According to r2SCAN+rVV10, F-43m ZnS(100) on I-42d ZnSiAs2(100), fit 3 has a work of separation of 2.50 J/m² and a shortest distance across of 2.34 Å.